Pb3Cu2Zn2P4 [P-3m1]; DFT-PBEsol; average volume per atom: 19.4 Å3/atom
La4GaSe3 [Pm-3m]; r2SCAN+rVV10; interband ε_2 at 0.5 eV: 41; interband ε_2 at 0.75 eV: 24; interband ε_2 at 1 eV: 29; interband ε_2 at 1.25 eV: 15; interband ε_2 at 1.5 eV: 9.5; interband ε_2 at 2 eV: 7.6